Simulation summary

| formula | symmetry | functional | result |
|---|---|---|---|
| Rb2BaCd2Se3S | Cm | r2SCAN | volume of the conventional unit cell 608.4 Å³; number of formula units Z 2 |
| SnIn2Se4 | I-4m2 | PET-MAD-S 1.6 (machine-learned potential) | unit cell volume 370.4 Å³; number of atoms in the cell 14 |
| SnGeSb4Se8 | Cm | PET-OMAD-S+D3(BJ) (machine-learned potential) | volume of the conventional unit cell 682.8 Å³; number of formula units Z 2 |
| SrLa2SnO6 | R3 | LDA | unit cell volume (hexagonal axes, 30 atoms) 455.1 Å³ |